Simulation summary

Formula; Symmetry; Functional; Powder SHG coefficient [pm/V]; max. d_SHG (all polarizations parallel) [pm/V]; Miller coefficient [pm/V]
Al₅BO₉; Cmc2₁; r2SCAN; 0.22; 0.33; 0.056
S₅SnSr₂Zn; Cmc2₁; r2SCAN; 9.69; 15.5; 0.083